Calculations on LaAuO3 [No. 57] with DFT (r2SCAN) yield a bulk modulus of 116 GPa.

Calculations on W2Cu [No. 69] with EAM (force field) (remark: doubtful: it relaxed to a cell whose proportions differ from the given one's by over 8%) yield a bulk modulus of 190 GPa.

Calculations on IrAsTe [Pca21] with DFT-PBEsol yield a bulk modulus of 157 GPa.

With DFT-PBEsol, we obtain for Li2AuCuTe2 [No. 187] a bulk modulus of 43 GPa.

Calculations on Ca2Au3Ga [No. 25] with DFT-PBEsol yield a bulk modulus of 65 GPa.

With DFT (r2SCAN), we obtain for rock salt nickel oxide a bulk modulus of 218 GPa. Experimentally, it has a bulk modulus of 191 GPa.

Calculations on Sc2ZrNbN4 [No. 10] with DFT (r2SCAN) yield a bulk modulus of 252 GPa.

Calculations on Ba3GaSn2O9 [No. 164] with DFT (r2SCAN) yield a bulk modulus of 151 GPa.

Calculations on V3Ni [Pm-3n] with DFT (r2SCAN) yield a bulk modulus of 202 GPa.

With DFT (r2SCAN), we obtain for CrFe2SnC [C2/m] a bulk modulus of 128 GPa.

Calculations on Ba2IrCu [No. 160] with r2SCAN+rVV10 yield a bulk modulus of 25 GPa.

With DFT (r2SCAN), we obtain for HoZn3 [No. 62] a bulk modulus of 84 GPa.